Crystal, Symmetry, System, Method, Mean electron mass by G0W0 [mₑ]
Cd5Te4Se, I-4, "start: r²SCAN, carriers: electrons", "G0W0@r2SCAN, with spin-orbit coupling where it matters, averaged at 300 K, over all directions", 0.108